Calculated properties

GaAl4As4Sb (space group Imm2), (001) biaxial strain, ε = -1.5% by MACE-MPA-0 (machine-learned potential) -> volume per atom 24.2 Å³/atom
InSiSe3 (space group P-31m) by r2SCAN+rVV10 -> principal component of the electric field gradient at the selenium site 18.1 ×10²¹ V/m², asymmetry parameter of the electric field gradient at Se 0.07
YScO3 (space group Imma), holes by r2SCAN + SOC -> thermopower at 900 K for a doping level of 1e+18 cm⁻³ 707 uV/K, thermopower at 900 K for a doping level of 1e+19 cm⁻³ 509 uV/K, thermopower at 900 K for a doping level of 1e+20 cm⁻³ 315 uV/K, thermopower at 900 K for a doping level of 1e+21 cm⁻³ 151 uV/K
MoTeSe (space group P-3m1) by r2SCAN+rVV10 -> phonon thermal conductivity κph in the direction where it is highest, from the Boltzmann equation with r2SCAN at 300 K 31.72 W m-1 K-1
MgZn3O4 (space group Cm), Cl_O defect, Wyckoff site 2a, (x, y, z) = (0.31, 0, 0.3), atomic chemical potentials minimizing the defect formation energy by r2SCAN with HSE06 band edges -> formation energy (charge +1, Fermi level at VBM) -1.82 eV, formation energy (charge 0, Fermi level at VBM) 1.20 eV
La8NiRh5 (space group I-4) by DFT (r2SCAN) -> shortest La–Rh bond length 2.82 Å, shortest La–Ni bond length 2.84 Å
RbHS (space group P2_1/m), (010) biaxial strain, ε = -0.75% by DFT-PBEsol -> lowest ω_opt(Γ) (< 0 if imaginary) 29.21 1/cm, one-third of the trace of the high-frequency dielectric tensor 2.929, orientationally averaged refractive index in the long-wavelength limit 1.711
Rb2Ba2IrO6 (space group C2/m) by DFT (r2SCAN) -> maximum local spin magnetic moment μ_spin within a sphere 1.19 Bohr magnetons
In2SnS (space group I-42d) by r2SCAN+rVV10 -> formation enthalpy -0.28 eV atom⁻¹
D03-ordered Fe3Al, (001) biaxial strain, ε = -1% by DFT (r2SCAN) -> lowest ω_opt(Γ) (< 0 if imaginary) 177.3 1/cm
Sc2S3 (space group R-3m) by r2SCAN+rVV10 shifted to the HSE06 gap -> n(E ⊥ c) at 589 nm 2.79, refractive index n in the crystallographic c direction at λ = 589 nm 2.52
AlBS3 (space group Cmc2_1) by r2SCAN+rVV10 -> F_vib(50 K) 65 meV atom⁻¹, F_vib(100 K) 64 meV atom⁻¹, F_vib(200 K) 56 meV atom⁻¹, F_vib(298 K) 41 meV atom⁻¹, F_vib(600 K) -42 meV atom⁻¹, F_vib(1000 K) -208 meV atom⁻¹
Ca3Tl3Se2SCl3 (space group Cm) by DFT (LDA) -> volume per atom 27.1 Å³/atom
Ti2VMo3 (space group Cmmm) by DFT (r2SCAN) -> interband part of Im ε(ω) at a photon energy of 3 eV 21, interband part of Im ε(ω) at a photon energy of 5 eV 14
SnGeO4 (space group I4_1md), O_i defect, defect formation energy minimized over growth conditions by r2SCAN with HSE06 band edges (remark: further charges may be stable) -> defect formation energy at mid-gap 3.65 eV
ZrNbO4 (space group C2/m) by DFT (r2SCAN) (remark: has imaginary modes; without LO-TO splitting) -> ω_max(Γ) 816 1/cm
TiCo3B (space group Pm-3m) by BEEF-vdW -> formation enthalpy -0.28 eV atom⁻¹
RbNb6S8 (space group P-6) by DFT (r2SCAN) -> phonon-limited resistivity at 300 K along the most conductive direction (r2SCAN) 65.87 μΩ·cm, ρ_max/ρ_min over crystal directions in r2SCAN 27.10, r2SCAN electron-phonon resistivity at 77 K in the Ziman approximation 32.56 μΩ·cm, r2SCAN phonon-limited TCR at 300 K 0.356 % per K, Drude momentum relaxation time at T = 300 K calculated with r²SCAN 5.5 fs, r2SCAN plasma frequency 2.20 eV
Al5C3N (space group P6_3mc), (0001) biaxial strain, ε = +1% by DFT (r2SCAN) -> εs 14.5
SbB3N4 (space group P-4m2) by DFT (r2SCAN) -> volume per atom 8.2 Å³/atom
TiPd2Pt (space group Cmcm) by DFT (r2SCAN) -> reflectivity (450 nm) 62 %, reflectivity (550 nm) 63 %, reflectivity (633 nm) 63 %, reflectivity (650 nm) 63 %
C2Cl4N3P (space group Cmcm), at 0.5 GPa by r2SCAN+D4 -> volume per atom 18.7 Å³/atom
La2AgGa3 (space group P3m1) by DFT (r2SCAN) -> CIE 1976 lightness 80, a* 0.00, CIE 1976 b* coordinate 0.00, colour coordinate C* (CIELAB) 0.00
Na3CrV3Se8 (space group R-3m) by DFT (r2SCAN) -> formation enthalpy -1.06 eV atom⁻¹